Computed values

When Sc4AuC2 (Cmcm) is calculated with r2SCAN, the net magnetic moment is 0.00 μB per atom.
When K3Ag2NpCl9 (P-3m1) is calculated with r2SCAN+U, the net magnetic moment is 0.00 μB per atom.
When La4MgCo (C2/c) is calculated with r2SCAN, the net magnetic moment is 0.09 μB per atom.
When LiCa2Si3 (Pnnm) is calculated with r2SCAN, the net magnetic moment is 0.00 μB per atom.
When Ca3Ni8Pt (R-3m) is calculated with PBEsol (remark: the magnetic order is undecided), the net magnetic moment is 0.00 μB per atom.
When Mn2RhSi (I-4m2) is calculated with r2SCAN, the net magnetic moment is 0.00 μB per atom.
When Ba7PbBe4Ti7O26 (Cm) is calculated with LDA, the net magnetic moment is 0.00 μB per atom.
When Cs2GeTe3 (C2/m) is calculated with r2SCAN+rVV10, the net magnetic moment is 0.00 μB per atom.